SrYB₂O₆ (space group No. 15) / r2SCAN / energy of formation -2.94 eV/atom
Hg2Zn3Se2STe2 (space group P1), P1 order with 54% unlike pairs / r2SCAN (remark: doubtful: it includes the strain energy of another functional's geometry) / energy of formation -0.53 eV/atom
GaFe₂MnN (space group No. 12) / r2SCAN / energy of formation -0.20 eV/atom
Ni₁₂LaB₆ (space group No. 36) / HSEsol / energy of formation -0.39 eV/atom
RhHo (space group No. 221) / r2SCAN0 / energy of formation -1.18 eV/atom; vs experiment: formation enthalpy -174 kJ/mol (298 K, high temperature calorimetry)
Ti₆CN₅ (space group No. 164) / LDA / energy of formation -1.97 eV/atom
PtGeSe (space group Pca21) / PET-OMat-S (machine-learned potential) / energy of formation -0.55 eV/atom
1T-ZrS₂ (space group No. 164) / r2SCAN+rVV10 / energy of formation -1.80 eV/atom; vs experiment: formation enthalpy -577.4 kJ/mol (hexagonal, 298 K)
Pd₂ScCd₂ (space group No. 12) / BEEF-vdW / energy of formation -0.52 eV/atom
Zn₃Al (space group No. 166) / PBEsol / energy of formation 0.03 eV/atom
Sr(NH3)2I2 (space group C2/m) / r2SCAN+rVV10 / energy of formation -0.84 eV/atom
UCm₂N₄ (space group No. 55) / r2SCAN / energy of formation -1.66 eV/atom